When BaCu4TiO(PO4)4 (P4212) is calculated with HSE06, the calculated direct band gap is 4.25 eV. When tetragonal ordered Hf0.5Ti0.5FeRhAl (P-4m2, no. 115) is calculated with r2SCAN, the calculated direct band gap is 0.35 eV and the calculated band gap in the presence of spin-orbit coupling is 0.32 eV.